With r2SCAN+rVV10, we obtain for vacancy-ordered double perovskite Rb2TeCl6 in Fm-3m, #225 a unit cell volume (Z = 4) of 1044 Å³. With PET-MAD-S 1.6 (machine-learned potential), we obtain for BeCd3SeTe3 in Amm2, #38 a cell volume (16 atoms) of 482.1 Å³.